{"formula": "orthoferrite SmFeO3", "xc": "r²SCAN+U", "total mag. moment w/o 4f contribution [μB per formula unit]": 0.00}
{"formula": "Pm6NiBr10", "sg": "P-1", "xc": "r²SCAN+rVV10", "total mag. moment w/o 4f contribution [μB per formula unit]": 0.00}
{"formula": "Tb7RuI12", "sg": "R-3", "xc": "r²SCAN+rVV10", "total mag. moment w/o 4f contribution [μB per formula unit]": 1.01, "magnetic polarization J with 4f moments omitted [T]": 0.016, "percent spin polarization at the Fermi level excluding 4f moments": -60}
{"formula": "Er2Ti3Si4", "sg": "P41212", "xc": "r2SCAN meta-GGA", "total mag. moment w/o 4f contribution [μB per formula unit]": 1.23, "magnetic polarization J with 4f moments omitted [T]": 0.091, "percent spin polarization at the Fermi level excluding 4f moments": -4}
{"formula": "Sm5Pt2O12", "sg": "C2/m", "xc": "r2SCAN meta-GGA", "remark": "4f levels left out", "total mag. moment w/o 4f contribution [μB per formula unit]": 1, "magnetic polarization J with 4f moments omitted [T]": 0.043, "percent spin polarization at the Fermi level excluding 4f moments": -93}
{"formula": "PrBr2", "sg": "R3m", "xc": "r²SCAN+rVV10", "total mag. moment w/o 4f contribution [μB per formula unit]": 1, "magnetic polarization J with 4f moments omitted [T]": 0.12}